Calculated properties

compound & symmetry & functional & result \\
\hline
Ho$_2$Pd$_2$Pb & P4/mbm, no. 127 & r2SCAN & unscreened Drude plasma energy 4.41 eV; minimum unscreened ħω_p over polarizations 3.70 eV; lowest plasmon energy ħω_pl 13.21 eV; −ε$_1$/ε$_2$ at 633 nm 0.01; fraction of incident sunlight absorbed by an opaque specimen 41 %; VLT (10 nm film) 26 % \\
SrAuIn & P$\bar{6}$m2, no. 187 & r2SCAN & unscreened Drude plasma energy 5.17 eV; minimum unscreened ħω_p over polarizations 5.05 eV; −ε$_1$/ε$_2$ at 633 nm 0.70; fraction of incident sunlight absorbed by an opaque specimen 34 %; VLT (10 nm film) 42 % \\
Hf$_3$PtN & Cmcm, no. 63 & r2SCAN & unscreened Drude plasma energy 3.47 eV; minimum unscreened ħω_p over polarizations 2.98 eV; lowest plasmon energy ħω_pl 15.78 eV; −ε$_1$/ε$_2$ at 633 nm 0.04; fraction of incident sunlight absorbed by an opaque specimen 46 %; VLT (10 nm film) 28 % \\
Mg$_6$PdAg$_5$ & P2/m, no. 10 & r2SCAN & unscreened Drude plasma energy 8.01 eV; minimum unscreened ħω_p over polarizations 7.89 eV; lowest plasmon energy ħω_pl 8.09 eV; −ε$_1$/ε$_2$ at 633 nm 1.0; fraction of incident sunlight absorbed by an opaque specimen 18 %; VLT (10 nm film) 28 % \\
TaFeRu2 & Fm-3m & r2SCAN & unscreened Drude plasma energy 3.93 eV; lowest plasmon energy ħω_pl 16.10 eV; fraction of incident sunlight absorbed by an opaque specimen 43 %; VLT (10 nm film) 19 %; mean ε2 over 800–2500 nm (interband only, no Drude term) 31 \\
MgIn$_2$Sn$_2$ & P4/mbm, no. 127 & r2SCAN & unscreened Drude plasma energy 6.20 eV; minimum unscreened ħω_p over polarizations 5.86 eV; lowest plasmon energy ħω_pl 12.01 eV; −ε$_1$/ε$_2$ at 633 nm 0.98; fraction of incident sunlight absorbed by an opaque specimen 20 %; VLT (10 nm film) 13 % \\
Sc$_2$Ru$_3$Ga$_3$ & Pmmm, no. 47 & r2SCAN & unscreened Drude plasma energy 3.76 eV; minimum unscreened ħω_p over polarizations 3.44 eV; lowest plasmon energy ħω_pl 14.74 eV; fraction of incident sunlight absorbed by an opaque specimen 43 %; VLT (10 nm film) 26 %; spectral extent of optical hyperbolicity 0.00 eV \\
NaAu$_4$Ga$_2$ & P2$_1$/c, no. 14 & r2SCAN & unscreened Drude plasma energy 3.75 eV; minimum unscreened ħω_p over polarizations 3.29 eV; −ε$_1$/ε$_2$ at 633 nm 0.53; fraction of incident sunlight absorbed by an opaque specimen 31 %; VLT (10 nm film) 21 %; mean ε2 over 800–2500 nm (interband only, no Drude term) 59 \\
La$_2$ZnSnBi$_3$ & P$\bar{4}$m2, no. 115 & r²SCAN+rVV10 & unscreened Drude plasma energy 3.53 eV; minimum unscreened ħω_p over polarizations 2.21 eV; lowest plasmon energy ħω_pl 13.13 eV; fraction of incident sunlight absorbed by an opaque specimen 47 %; VLT (10 nm film) 26 %; spectral extent of optical hyperbolicity 0.00 eV \\
Mg$_2$Hf$_3$Zn$_2$ & Cmmm, no. 65 & r2SCAN & unscreened Drude plasma energy 3.56 eV; minimum unscreened ħω_p over polarizations 2.69 eV; lowest plasmon energy ħω_pl 14.53 eV; −ε$_1$/ε$_2$ at 633 nm 0.31; fraction of incident sunlight absorbed by an opaque specimen 33 %; VLT (10 nm film) 16 % \\
Pd4GaBi & Pmna & r2SCAN & unscreened Drude plasma energy 4.39 eV; minimum unscreened ħω_p over polarizations 4.19 eV; −ε$_1$/ε$_2$ at 633 nm 0.31; fraction of incident sunlight absorbed by an opaque specimen 35 %; VLT (10 nm film) 25 %; spectral extent of optical hyperbolicity 0.00 eV \\
LaGaSi & P3m1, no. 156 & r2SCAN & unscreened Drude plasma energy 3.01 eV; minimum unscreened ħω_p over polarizations 2.69 eV; lowest plasmon energy ħω_pl 13.92 eV; fraction of incident sunlight absorbed by an opaque specimen 47 %; VLT (10 nm film) 30 %; spectral extent of optical hyperbolicity 0.00 eV \\
Co2 Mg1 Ti1 & No. 123 & r2SCAN & unscreened Drude plasma energy 3.64 eV; minimum unscreened ħω_p over polarizations 2.17 eV; lowest plasmon energy ħω_pl 14.81 eV; fraction of incident sunlight absorbed by an opaque specimen 46 %; VLT (10 nm film) 19 %; spectral extent of optical hyperbolicity 0.24 eV \\
Sr$_2$ZnSnN & P2$_1$/m, no. 11 & r²SCAN+rVV10 & unscreened Drude plasma energy 2.55 eV; minimum unscreened ħω_p over polarizations 0.79 eV; lowest plasmon energy ħω_pl 9.43 eV; fraction of incident sunlight absorbed by an opaque specimen 61 %; spectral extent of optical hyperbolicity 0.35 eV \\
BaRhPF & P4/nmm, no. 129 & r2SCAN & unscreened Drude plasma energy 3.28 eV; minimum unscreened ħω_p over polarizations 0.10 eV; lowest plasmon energy ħω_pl 12.50 eV; fraction of incident sunlight absorbed by an opaque specimen 64 %; VLT (10 nm film) 45 %; spectral extent of optical hyperbolicity 0.47 eV \\
Ta$_2$FeGa$_3$ & P6$_3$/mmc, no. 194 & r2SCAN & unscreened Drude plasma energy 2.60 eV; lowest plasmon energy ħω_pl 18.46 eV; fraction of incident sunlight absorbed by an opaque specimen 46 %; VLT (10 nm film) 24 %; spectral extent of optical hyperbolicity 0.00 eV; mean ε2 over 800–2500 nm (interband only, no Drude term) 38 \\
YIr$_3$B & Pm$\bar{3}$m, no. 221 & r2SCAN & unscreened Drude plasma energy 4.04 eV; lowest plasmon energy ħω_pl 14.10 eV; fraction of incident sunlight absorbed by an opaque specimen 50 %; VLT (10 nm film) 23 %; mean ε2 over 800–2500 nm (interband only, no Drude term) 19 \\
TiRh$_5$As & P4/mmm, no. 123 & r2SCAN & unscreened Drude plasma energy 4.77 eV; minimum unscreened ħω_p over polarizations 4.49 eV; lowest plasmon energy ħω_pl 22.73 eV; fraction of incident sunlight absorbed by an opaque specimen 38 %; VLT (10 nm film) 12 %; spectral extent of optical hyperbolicity 0.00 eV \\
Sc3Au5 & P4/mmm & r2SCAN & unscreened Drude plasma energy 4.22 eV; minimum unscreened ħω_p over polarizations 3.83 eV; lowest plasmon energy ħω_pl 11.58 eV; fraction of incident sunlight absorbed by an opaque specimen 50 %; VLT (10 nm film) 26 %; spectral extent of optical hyperbolicity 0.00 eV \\
MgIn2 & Cmcm & r2SCAN & unscreened Drude plasma energy 8.24 eV; minimum unscreened ħω_p over polarizations 7.34 eV; lowest plasmon energy ħω_pl 11.23 eV; −ε$_1$/ε$_2$ at 633 nm 2.9; fraction of incident sunlight absorbed by an opaque specimen 10 %; VLT (10 nm film) 15 % \\
SrY$_3$Rh$_8$ & R3m, no. 160 & r2SCAN & unscreened Drude plasma energy 3.96 eV; minimum unscreened ħω_p over polarizations 3.74 eV; lowest plasmon energy ħω_pl 9.73 eV; −ε$_1$/ε$_2$ at 633 nm 0.79; fraction of incident sunlight absorbed by an opaque specimen 33 %; VLT (10 nm film) 24 % \\
LaRh4O8 & R-3m & r2SCAN & unscreened Drude plasma energy 0.59 eV; minimum unscreened ħω_p over polarizations 0.07 eV; lowest plasmon energy ħω_pl 9.73 eV; fraction of incident sunlight absorbed by an opaque specimen 79 %; VLT (10 nm film) 79 %; spectral extent of optical hyperbolicity 0.09 eV \\
ZrRhSi & P2$_1$/m, no. 11 & r2SCAN & unscreened Drude plasma energy 2.77 eV; minimum unscreened ħω_p over polarizations 1.56 eV; lowest plasmon energy ħω_pl 19.36 eV; fraction of incident sunlight absorbed by an opaque specimen 47 %; VLT (10 nm film) 20 %; spectral extent of optical hyperbolicity 0.00 eV \\
BaZnGa & P$\bar{1}$, no. 2 & r2SCAN & unscreened Drude plasma energy 2.21 eV; minimum unscreened ħω_p over polarizations 1.86 eV; lowest plasmon energy ħω_pl 9.83 eV; fraction of incident sunlight absorbed by an opaque specimen 53 %; VLT (10 nm film) 29 %; spectral extent of optical hyperbolicity 0.00 eV \\